DFT results

B33 ZrPd; MS2; unit cell volume: 150.2 Å³; number of formula units Z: 4
Pb2TiSiO6 (P4/mmm, No. 123); MACE-MPA-0 (machine-learned potential); unit cell volume: 116.7 Å³; number of formula units Z: 1; volume per atom: 11.67 Å³